First-principles data

crystal  symmetry  theory  remark  result
Hf2CBi  P6_3/mmc, no. 194  r2SCAN  -  M_tot 0.00 μB per formula unit
WMo2Te6  Cm  HSE06+D3  -  total magnetic moment per formula unit 0.00 μB
Ga2Ca5O3N2  I4/mmm, no. 139  r2SCAN  -  total magnetic moment per formula unit 0.00 μB
Ti4Cd2AlC2Bi  P-3m1, no. 164  r2SCAN+rVV10  -  total spin moment 0.00 μB/formula unit
GaVF6 (gallium vanadium fluoride)  R-3, no. 148  r2SCAN+U  -  total magnetic moment 2.0 μB per formula unit
antifluorite sodium sulfide  Fm-3m, no. 225  r2SCAN+rVV10  -  net moment 0.00 μB/formula unit
NbPt3Si (niobium platinum silicide)  I4/mmm, no. 139  r2SCAN  -  magnetic moment 0.00 μB/formula unit
lead suboxide  P4_2/mnm, no. 136  rev-vdW-DF2  -  total spin moment 0.00 μB/formula unit
C14H8CuN4S2  C2/c, no. 15  r2SCAN+rVV10  -  net moment per formula unit 1.00 μB
NiGeO3  R-3, no. 148  r2SCAN  other calculations of this phase find no net moment  net magnetic moment 2.0 μB per formula unit
SnCr3C6SbTe2  P3m1, no. 156  SCAN  -  net moment per formula unit 0.00 μB
W3NiB3  Cmcm  r2SCAN+rVV10  -  total spin moment 0.00 μB/formula unit
intermetallic Mn2GaSn  P4/mmm, no. 123  r2SCAN  -  total magnetic moment 0.00 μB per formula unit
AgCrTe2 (silver chromium telluride)  Cm, no. 8  HSE06  not the ground state  magnetic moment 0.00 μB/formula unit
CuIn2AsTe2  I-4m2  r2SCAN+rVV10  -  total magnetic moment per formula unit 0.00 μB
RuNbO4  F222  PBEsol+U  -  net moment per formula unit 0.24 μB